First-principles data

We ran DFT (r2SCAN) on AgIn₅Ga (space group #15) and found that its cohesive energy of the solid is 2.50 eV atom⁻¹, its total DOS at the Fermi energy is 0.41 per eV per atom, its band-structure Sommerfeld coefficient γ_band is 6.86 mJ/(mol K²) and its density is 7.43 g cm⁻³.
We ran DFT (r2SCAN) on ZnIn₇ (space group #225) and found that its cohesive energy of the solid is 2.22 eV atom⁻¹, its total DOS at the Fermi energy is 0.39 per eV per atom, its band-structure Sommerfeld coefficient γ_band is 7.36 mJ/(mol K²) and its density is 7.22 g cm⁻³.
We ran r²SCAN+rVV10 on Na₃AgU₂Se₆ (space group #12) and found that its cohesive energy of the solid is 4.24 eV atom⁻¹, its total DOS at the Fermi energy is 0.17 per eV per atom, its band-structure Sommerfeld coefficient γ_band is 4.8 mJ/(mol K²), its density is 6.21 g cm⁻³ and its spin-orbit-corrected formation energy per atom is -1.345 eV atom⁻¹.
When YbCmSe3 (space group Cmcm) is calculated with r²SCAN+rVV10, the cohesive energy of the solid is 4.87 eV atom⁻¹, the total DOS at the Fermi energy is 0.62 per eV per atom, the band-structure Sommerfeld coefficient γ_band is 1.76 ×10⁻⁴ k_B/K per atom, the density is 8.51 g cm⁻³, the M_tot is 6.14 μB per formula unit and the spin-orbit-corrected formation energy per atom is -1.976 eV atom⁻¹.
We ran DFT (r2SCAN) on Ce3Mg2Pt3Ga (space group Amm2) and found that its cohesive energy of the solid is 4.88 eV atom⁻¹, its total DOS at the Fermi energy is 1.27 per eV per atom, its band-structure Sommerfeld coefficient γ_band is 26.91 mJ/(mol K²), its density is 9.42 g cm⁻³ and its spin-orbit-corrected formation energy per atom is -0.959 eV atom⁻¹.
When In₄GaSn (space group #123) is calculated with DFT (r2SCAN), the cohesive energy of the solid is 2.52 eV atom⁻¹, the total DOS at the Fermi energy is 0.44 per eV per atom, the band-structure Sommerfeld coefficient γ_band is 6.24 mJ/(mol K²), the density is 7.10 g cm⁻³ and the spin-orbit-corrected formation energy per atom is 0.093 eV atom⁻¹.
We ran DFT (r2SCAN) on V₄GaAl₄ (space group #139) and found that its cohesive energy of the solid is 4.23 eV atom⁻¹, its total DOS at the Fermi energy is 0.35 per eV per atom, its band-structure Sommerfeld coefficient γ_band is 7.38 mJ/(mol K²) and its density is 4.79 g cm⁻³.
When Ti₃NbMn₄ (space group #47) is calculated with DFT (r2SCAN), the cohesive energy of the solid is 4.26 eV atom⁻¹, the total DOS at the Fermi energy is 0.70 per eV per atom, the band-structure Sommerfeld coefficient γ_band is 13.28 mJ/(mol K²) and the density is 6.90 g cm⁻³.